{"compound": "Cr3Sc2Si4", "space_group": "P41212", "system": "(001) slab, outermost layer Cr, subsurface Sc and, on the other side, outermost layer Sc, subsurface Si", "method": "DFT-r2SCAN", "mean surface energy [J/m²]": 2.01, "mean tensile surface stress averaged over directions [N/m]": 0.3}
{"compound": "ScCuS2", "space_group": "P3m1", "system": "(10-12) slab, outermost layer S, subsurface Cu and, on the other side, outermost layer S, subsurface Sc", "method": "DFT-r2SCAN", "mean surface energy [J/m²]": 0.55, "mean tensile surface stress averaged over directions [N/m]": 0.3}
{"compound": "Pd5CdP", "space_group": "P4/mmm", "system": "(101) surface, ending in Pd over Pd and Pd and, on the other side, ending in Pd over Pd and CdP", "method": "DFT-r2SCAN", "mean surface energy [J/m²]": 1.46, "mean tensile surface stress averaged over directions [N/m]": 1.5}
{"compound": "Sn2Te3", "space_group": "Pnma", "system": "(102) slab, outermost layer Te, subsurface Sn and, on the other side, outermost layer Sn, subsurface 2 Te", "method": "r2SCAN+rVV10", "mean surface energy [J/m²]": 0.27, "mean tensile surface stress averaged over directions [N/m]": 0.1}
{"compound": "Mg3ZnO4", "space_group": "P-43m", "system": "(110) surface, ending in Mg2O2 over MgZnO2 and, on the other side, ending in MgZnO2 over Mg2O2", "method": "DFT-r2SCAN", "mean surface energy [J/m²]": 1.43, "filled surface states above valence top [eV]": 0.53, "mean tensile surface stress averaged over directions [N/m]": -0.7}
{"compound": "C15 Pt2Nd", "system": "(111) slab, outermost layer a half-occupied layer of Nd, subsurface Pt and, on the other side, outermost layer a half-occupied layer of Nd, subsurface 3 Pt", "method": "DFT-r2SCAN", "mean surface energy [J/m²]": 1.53, "mean tensile surface stress averaged over directions [N/m]": 1.5}
{"compound": "Sn2Ni2TiSc", "space_group": "R3m", "system": "(10-11) slab, outermost layer a half-occupied layer of Ni, subsurface Sc and, on the other side, outermost layer a half-occupied layer of Ni, subsurface Sn", "method": "DFT-r2SCAN", "mean surface energy [J/m²]": 1.80, "mean tensile surface stress averaged over directions [N/m]": 0.8}
{"compound": "NiMoWB2", "space_group": "Imm2", "system": "(011) slab, outermost layer a half-occupied layer of Ni, subsurface WB and, on the other side, outermost layer a half-occupied layer of Ni, subsurface MoB", "method": "DFT-r2SCAN", "mean surface energy [J/m²]": 3.57, "mean tensile surface stress averaged over directions [N/m]": 4.1}